{"formula": "Li2ReBr6", "sg": "P-31m", "xc": "rVV10", "remark": "not the ground state", "lowest zone-center optical phonon frequency (negative if imaginary) [1/cm]": 56.28}